Simulation summary

With DFT-r2SCAN, we obtain for BaPtTeO6 [P312, No. 149] (T = 600 K) a phononic part of the thermal conductivity of 4.0 W/(m·K), a lattice contribution to thermal conductivity in the isotopically pure limit of 4.1 W/(m·K), a lattice contribution to the thermal conductivity with 100 nm grains of 3.3 W/(m·K), a phonon thermal diffusivity Dph of 1.6 mm²/s, a heat capacity at constant volume (Cv) of 2.46 MJ/(m³ K) and an anharmonic phonon linewidth as a percentage of phonon frequency (weighted by heat capacity) of 1.8.

With r2SCAN+rVV10 with HSE06 band edges, we obtain for an In2Se3-oct/GaS van der Waals heterostructure a conduction-band edge of In2Se3-oct above that of GaS of -1.83 eV.

With DFT-r2SCAN, we obtain for LiSrGaN2 [C2/m, No. 12] a shear elastic modulus of 64.6 GPa, a Young's modulus E of 158 GPa, a Poisson's ratio σ of 0.22, a volumetric mass density of 4.93 g/cc, a bulk modulus of 94.2 GPa and a universal anisotropic index of 0.17. Measurements on LiSrGaN2 (monoclinic) find a density of 4.914 g/cm³ (173 K, calculated from X-ray cell).

With DFT (LDA), we obtain for Nb2Ni3 [P4/nmm, No. 129] (remark: doubtful: it includes the strain energy of another functional's geometry) a formation energy per atom of -0.22 eV atom⁻¹.